Sc6VBi2 (space group P-62m); DFT-r2SCAN; theoretical E_gap: 0.00 eV
Hf5Au3 (space group P4/mmm); DFT-r2SCAN; theoretical E_gap: 0.00 eV
Ta10Nb5HgBi2 (space group P4/mmm); DFT-r2SCAN; theoretical E_gap: 0.00 eV
BaSn2Te3 (space group P-3m1); rev-vdW-DF2; theoretical E_gap: 0.78 eV